First-principles data

r²SCAN predicts that Y2Ag2Zn3 in C2/m, monoclinic has a ratio of absorption cross-section to particle volume for a small sphere suspended in water at wavelengths of 400 to 700 nm of 26 μm²/μm³ and a ratio of absorption cross-section to particle volume for a small sphere suspended in water at wavelengths of 700 to 1350 nm of 4.3 μm²/μm³.
r²SCAN gives Hf2Rh3In in P-3m1, trigonal a ratio of absorption cross-section to particle volume for a small sphere suspended in water at wavelengths of 400 to 700 nm of 12 μm²/μm³ and a ratio of absorption cross-section to particle volume for a small sphere suspended in water at wavelengths of 700 to 1350 nm of 8.8 μm²/μm³.
r²SCAN gives LaMgPd2Ga2 in P-3m1, trigonal a ratio of absorption cross-section to particle volume for a small sphere suspended in water at wavelengths of 400 to 700 nm of 27 μm²/μm³ and a ratio of absorption cross-section to particle volume for a small sphere suspended in water at wavelengths of 700 to 1350 nm of 5.6 μm²/μm³.
r²SCAN predicts that HoOsB2 in Pnma, orthorhombic has a ratio of absorption cross-section to particle volume for a small sphere suspended in water at wavelengths of 400 to 700 nm of 12 μm²/μm³ and a ratio of absorption cross-section to particle volume for a small sphere suspended in water at wavelengths of 700 to 1350 nm of 4.6 μm²/μm³.
r²SCAN predicts that La2Ni4Al5 in Fmmm has a ratio of absorption cross-section to particle volume for a small sphere suspended in water at wavelengths of 400 to 700 nm of 16 μm²/μm³ and a ratio of absorption cross-section to particle volume for a small sphere suspended in water at wavelengths of 700 to 1350 nm of 6.9 μm²/μm³.
r²SCAN gives MnCoPt2 in P4/mmm a ratio of absorption cross-section to particle volume for a small sphere suspended in water at wavelengths of 400 to 700 nm of 11 μm²/μm³ and a ratio of absorption cross-section to particle volume for a small sphere suspended in water at wavelengths of 700 to 1350 nm of 4.0 μm²/μm³.
r²SCAN gives Ba3Mg3Al8 in Immm, orthorhombic a ratio of absorption cross-section to particle volume for a small sphere suspended in water at wavelengths of 400 to 700 nm of 12 μm²/μm³ and a ratio of absorption cross-section to particle volume for a small sphere suspended in water at wavelengths of 700 to 1350 nm of 4.3 μm²/μm³.
r²SCAN gives Sc3Ni2Si3 in Cmcm, orthorhombic a ratio of absorption cross-section to particle volume for a small sphere suspended in water at wavelengths of 400 to 700 nm of 15 μm²/μm³ and a ratio of absorption cross-section to particle volume for a small sphere suspended in water at wavelengths of 700 to 1350 nm of 5.9 μm²/μm³.
r²SCAN predicts that ScHfCuGa in F-43m, cubic has a ratio of absorption cross-section to particle volume for a small sphere suspended in water at wavelengths of 400 to 700 nm of 16 μm²/μm³ and a ratio of absorption cross-section to particle volume for a small sphere suspended in water at wavelengths of 700 to 1350 nm of 5.3 μm²/μm³.
r²SCAN+rVV10 gives PdAu2Te4 in Imma, orthorhombic a ratio of absorption cross-section to particle volume for a small sphere suspended in water at wavelengths of 400 to 700 nm of 23 μm²/μm³ and a ratio of absorption cross-section to particle volume for a small sphere suspended in water at wavelengths of 700 to 1350 nm of 5.2 μm²/μm³.
r²SCAN predicts that Pt3Cd2Ga in R-3m has a ratio of absorption cross-section to particle volume for a small sphere suspended in water at wavelengths of 400 to 700 nm of 17 μm²/μm³ and a ratio of absorption cross-section to particle volume for a small sphere suspended in water at wavelengths of 700 to 1350 nm of 3.7 μm²/μm³.
r²SCAN predicts that Nb2Ge in Pnma has a ratio of absorption cross-section to particle volume for a small sphere suspended in water at wavelengths of 400 to 700 nm of 12 μm²/μm³ and a ratio of absorption cross-section to particle volume for a small sphere suspended in water at wavelengths of 700 to 1350 nm of 4.2 μm²/μm³.